First-principles data

Within r2SCAN with HSE06 band edges, O on Cl's site in Na3OCl (space group Pm-3m) is found to have a zero phonon line (electron capture at charge 0) of 2.18 eV, a relaxation energy (electron capture at charge 0) of 1.35 eV, a mean phonon energy (electron capture at charge 0) of 33 meV, a lower bound on the Huang Rhys factor (electron capture at charge 0) of 40.6, a classical barrier to nonradiative capture (electron capture at charge 0) of 0.13 eV and an emission peak if radiative (electron capture at charge 0) of 0.83 eV. Within r2SCAN with HSE06 band edges, a N-on-B antisite in wurtzite boron nitride is found to have a zero phonon line (electron capture at charge +1) of 3.78 eV, a relaxation energy (electron capture at charge +1) of 0.86 eV, a mean phonon energy (electron capture at charge +1) of 122 meV, a lower bound on the Huang Rhys factor (electron capture at charge +1) of 7.1, a classical barrier to nonradiative capture (electron capture at charge +1) of 2.46 eV and an emission peak if radiative (electron capture at charge +1) of 2.92 eV. A Si-for-P substitution in ZnSnP₁₄ (zinc tin phosphide) (space group Pnma) (crystallographic site 8d, x/a = 0.02, y/b = 0.58, z/c = 0.85) was studied in r2SCAN with HSE06 band edges, where its zero phonon line (electron capture at charge 0) equals 1.29 eV, its relaxation energy (electron capture at charge 0) equals 0.47 eV, its mean phonon energy (electron capture at charge 0) equals 25 meV, its lower bound on the Huang Rhys factor (electron capture at charge 0) equals 18.8, its classical barrier to nonradiative capture (electron capture at charge 0) equals 0.35 eV and its emission peak if radiative (electron capture at charge 0) equals 0.82 eV. Within r2SCAN+rVV10 with HSE06 band edges, Si on Al's site in Cu2Al2Te3Se (space group C2) is found to have a zero phonon line (hole capture at charge 0) of 1.32 eV, a relaxation energy (hole capture at charge 0) of 0.30 eV, a mean phonon energy (hole capture at charge 0) of 19 meV, a lower bound on the Huang Rhys factor (hole capture at charge 0) of 15.4, a classical barrier to nonradiative capture (hole capture at charge 0) of 0.89 eV and an emission peak if radiative (hole capture at charge 0) of 1.03 eV. A Zr-for-Lu substitution in orthorhombic lutetium molybdate was studied in r2SCAN with HSE06 band edges (remark: further charges may be stable), where its zero phonon line (hole capture at charge 0) equals 4.67 eV, its relaxation energy (hole capture at charge 0) equals 0.41 eV, its mean phonon energy (hole capture at charge 0) equals 92 meV, its lower bound on the Huang Rhys factor (hole capture at charge 0) equals 4.4, its classical barrier to nonradiative capture (hole capture at charge 0) equals 11.16 eV and its emission peak if radiative (hole capture at charge 0) equals 4.26 eV. A missing Mg atom in MgTi₂O₂(PO₄)₂ (space group P2₁/c) was studied in r2SCAN with HSE06 band edges, where its zero phonon line (electron capture at charge -1) equals 3.19 eV, its relaxation energy (electron capture at charge -1) equals 1.58 eV, its mean phonon energy (electron capture at charge -1) equals 66 meV, its lower bound on the Huang Rhys factor (electron capture at charge -1) equals 24.1, its classical barrier to nonradiative capture (electron capture at charge -1) equals 0.41 eV and its emission peak if radiative (electron capture at charge -1) equals 1.61 eV. A missing O atom in Zr₂ON₂ (space group P1) (1a site at (0.52, 0.06, 0.84)) was studied in r2SCAN with HSE06 band edges (remark: further charges may be stable), where its zero phonon line (hole capture at charge +1) equals 1.54 eV, its relaxation energy (hole capture at charge +1) equals 0.66 eV, its mean phonon energy (hole capture at charge +1) equals 49 meV, its lower bound on the Huang Rhys factor (hole capture at charge +1) equals 13.4, its classical barrier to nonradiative capture (hole capture at charge +1) equals 0.29 eV and its emission peak if radiative (hole capture at charge +1) equals 0.88 eV. A missing O atom in monoclinic strontium zinc tungstate (4e site (0.31, 0.24, 0.03)) was studied in r2SCAN with HSE06 band edges (remark: The perfect crystal gains by a distortion that a defect or a carrier set off in another calculation, so it is probably unstable at 0 K, and these numbers are for the undistorted form), where its zero phonon line (hole capture at charge 0) equals 3.55 eV, its relaxation energy (hole capture at charge 0) equals 1.52 eV, its mean phonon energy (hole capture at charge 0) equals 40 meV, its lower bound on the Huang Rhys factor (hole capture at charge 0) equals 38.2, its classical barrier to nonradiative capture (hole capture at charge 0) equals 0.67 eV and its emission peak if radiative (hole capture at charge 0) equals 2.03 eV. Within r2SCAN with HSE06 band edges, a missing F atom in BaY₂Si₂O₇F₂ (space group P1̄) (crystallographic site 2i, (x, y, z) = (0.35, 0.48, 0.07)) (remark: further charges may be stable) is found to have a zero phonon line (hole capture at charge 0) of 5.34 eV, a mean phonon energy (hole capture at charge 0) of 39 meV and an emission peak if radiative (hole capture at charge 0) of 3.61 eV. Within r2SCAN with HSE06 band edges, a missing O atom in In₃GaO₆ (indium gallium oxide) (space group R3̄) (Wyck. 18f, x/a = 0.02, y/b = 0.2, z/c = 0.4) (remark: further charges may be stable) is found to have a zero phonon line (hole capture at charge +1) of 2.70 eV, a relaxation energy (hole capture at charge +1) of 0.76 eV, a mean phonon energy (hole capture at charge +1) of 42 meV, a lower bound on the Huang Rhys factor (hole capture at charge +1) of 18.2, a classical barrier to nonradiative capture (hole capture at charge +1) of 1.23 eV and an emission peak if radiative (hole capture at charge +1) of 1.94 eV. A missing La atom in La₃GaO₆ (lanthanum gallium oxide) (space group Cmc2₁) (Wyckoff site 8b, x = 0.19, y = 0.39, z = 0.04) was studied in r2SCAN with HSE06 band edges, where its zero phonon line (electron capture at charge -1) equals 3.46 eV. Within r2SCAN with HSE06 band edges, a missing Ga atom in AgCd₂GaS₄ (silver cadmium gallium sulfide) (space group I4̄2m) (remark: further charges may be stable) is found to have a zero phonon line (electron capture at charge 0) of 1.05 eV, a relaxation energy (electron capture at charge 0) of 0.20 eV, a mean phonon energy (electron capture at charge 0) of 23 meV, a lower bound on the Huang Rhys factor (electron capture at charge 0) of 8.5, a classical barrier to nonradiative capture (electron capture at charge 0) of 0.92 eV and an emission peak if radiative (electron capture at charge 0) of 0.85 eV.